First-principles data

Y$_{6}$Mg$_{23}$C (space group No. 225)
functional: r2SCAN meta-GGA
formation energy: -0.12 eV/atom

Sr$_{10}$N$_{4}$SeS$_{3}$ (space group No. 1), -3% biaxial strain parallel to (010)
functional: DFT (PBEsol)
harmonic mean of the directional hole effective masses: 1.535 m0
strain-induced change in total energy: 15.13 meV atom⁻¹
mean in-plane normal stress in the tension-positive convention: -3.374 GPa